Computed values

formula	symmetry	system	theory	median group velocity v$_g$ of the heat carriers in the direction of maximum thermal conductivity [km s⁻¹]	median heat-carrier lifetime in the most thermally conductive direction [ps]
Y$_2$Ti$_2$O$_5$Se$_2$	I4/mmm, tetragonal	T = 600 K	r2SCAN	2.4	1.7
SrCuScSe3	Cmcm	at 300 K	r2SCAN	1.9	5.7
Cr2S2IBr	Pmm2	at 300 K	r2SCAN+rVV10	2.0	16